Calculated properties

Crystal; Space group; Case; Method; Remark; Theoretical bandgap energy [eV]
MgBeSi2P4; I-4, tetragonal; -; HSE06; -; 1.97
AgS2IO8; C2/m, monoclinic; -; HSE06; -; 3.10
Sc2Te3; C2/m, monoclinic; -; r2SCAN+rVV10; -; 0.20
CsNaPH; P3m1, trigonal; -; QSGW; -; 2.94
Ta6NiAs2; P-62m, hexagonal; -; HISS; -; 0.00
Ce5Sm3N8; R-3m; -; HSE06; 4f levels left out; 0.00
La3ScO6; Ia-3, cubic; -; HSE06; -; 3.97
MnRu4Ga3; R-3m, rhombohedral; at the lattice parameters of MnCo4Ga3; HSE03; -; 0.00
Zn2Sn2SbAs3; C2, monoclinic; -; HSE06; -; 0.51
HoWB4; Pbam, orthorhombic; -; HSE06; 4f levels left out; 0.40
AlB2P3; P3m1, trigonal; -; PBEsol+D3(BJ); -; 0.00
YTa3O9; P21/m, monoclinic; -; HSE06; -; 4.93
PtGeS; Pca21, orthorhombic; -; an optimally tuned hybrid with spin-orbit coupling; -; 1.30
Pd2US4; I41/a; -; r²SCAN; -; 0.63
Ba2AgSb; Amm2; -; r2SCAN+rVV10; -; 0.00
Na4CoBr6; Cc, monoclinic; -; r2SCAN+U+rVV10; -; 3.29